Computed values

We ran HSE on the (1 1 0) surface of CuAlTeS (space group Cc, No. 9) (outermost layer Cu, subsurface Te and Cu, from the bulk band edges) and found that its surface ionization potential is 5.6 eV.
We ran r²SCAN + spin-orbit coupling on MoZn7 (space group Fm-3m, No. 225) (remark: The undoped crystal's own electrons and holes change the coefficient by 10 μV/K or more up to 10²¹ per cm³ at 300 K, up to 10²¹ at 600 K and up to 10²¹ at 900 K, and the second set's often at heavier doping and lower temperature too. Those values hang on the overlap, and on giving electrons and holes the same relaxation time. HSE06 gives these bands no gap) and found that its carrier concentration n = p in the undoped material at room temperature is 3.9e+21 per cm³, its carrier concentration n = p in the undoped material at 600 K is 3.8e+21 per cm³ and its carrier concentration n = p in the undoped material at 900 K is 3.9e+21 per cm³.
We ran r²SCAN+rVV10 on cubic CaSe(100) on orthorhombic PbZrO3(001) and found that its interface separation energy is 1.44 J/m², its shortest nearest-neighbor distance across the interface is 2.50 Å and its dipole potential step across the interface is 0.911 eV.
When In8Ga7MoBrF31 (space group P1, No. 1) is calculated with a learned potential, on a structure that the potential relaxed and DFT didn't, the MLIP-relaxed volume (no DFT relaxation) is 15.35 Å³ per atom, the E_f (MLIP energy and geometry, not DFT-relaxed) is -2.451 eV per atom and the MLIP energy above competing phases (MLIP-relaxed structure, no DFT relaxation) is 63 meV per atom.
We ran r²SCAN on MgZn2S3 (space group Imm2, No. 44) (remark: signs depend on the cell's orientation) and found that its linear electrooptic coefficient r13 (ionic term) is 0.32 pm/V, its linear electrooptic coefficient r51 (ionic term) is 0.14 pm/V, its linear electrooptic coefficient r23 (ionic term) is -0.19 pm/V, its linear electrooptic coefficient r42 (ionic term) is -0.12 pm/V and its linear electrooptic coefficient r33 (ionic term) is -0.04 pm/V.
When the (1 0 0) surface of Li5CuO4 (space group C2/m, No. 12) (4.5 Å film) is calculated with TM, the surface ionization potential is 5.6 eV.
We ran r²SCAN on LaYPt4Ni6 (space group Immm, No. 71) (spins ferromagnetic) (remark: doubtful) and found that its V/N is 16 Å³ per atom.
When Ba2AgAu6Sn (space group C2/m, No. 12) is calculated with r²SCAN, the N(EF) including spin-orbit coupling is 0.34 per eV per atom.
When p-type carriers in ordered In0.75Al0.25N (space group Cm, No. 8) is calculated with HSE06 + spin-orbit coupling, the Seebeck coefficient (1e+18 cm⁻³ doping, 900 K) is 755 μV/K, the Seebeck coefficient (1e+19 cm⁻³ doping, 900 K) is 558 μV/K, the Seebeck coefficient (1e+20 cm⁻³ doping, 900 K) is 364 μV/K and the Seebeck coefficient (1e+21 cm⁻³ doping, 900 K) is 195 μV/K.
We ran r²SCAN on Ga2GeO4F2 (space group Pnma, No. 62) and found that its root mean square displacement (RMSD) of O along the crystallographic a axis at 298 K is 0.072 Å, its b-axis RMS displacement of O at 298 K is 0.068 Å, its rms vibrational amplitude of oxygen in the c direction at 298 K is 0.076 Å, its root mean square displacement (RMSD) of F along the crystallographic a axis at 298 K is 0.097 Å, its b-axis RMS displacement of F at 298 K is 0.091 Å and its rms vibrational amplitude of fluorine in the c direction at 298 K is 0.091 Å.
We ran r²SCAN on the (3 1 1) surface of VRuAs (space group F-43m, No. 216) (outermost layer Ru, subsurface As, from the bulk band edges) and found that its surface ionization potential is 4.3 eV.
We ran r²SCAN+rVV10 on the Sb(0001)/monolayer α-In2Se3 (octahedral In down) contact and found that its energy per unit area to separate the interface into unrelaxed slabs is 0.306 J/m², its vertical separation dz at the interface is 3.322 Å, its WF of the contact is 4.076 eV and its vacuum level change (sheet-covered minus bare surface) is -0.297 eV.